LiSr2PtO6 (P21/c) | DFT (r2SCAN) | density of states at the Fermi level with spin-orbit coupling 0.10 per eV per atom
triclinic YPSe3S (P-1) | r2SCAN+rVV10 | heat of formation -1.0 eV per atom